Crystal & Space group & Functional & Result \\
\hline
Pb2SnZnS4 & P4/mmm & SOGGA & volume of the conventional unit cell (Z = 1) 183.1 Å³ \\
GaLaBaO$_{4}$ & P2$_{1}$/m, No. 11 & r2SCAN & volume of the unit cell 238.7 Å³; number of formula units Z 2 \\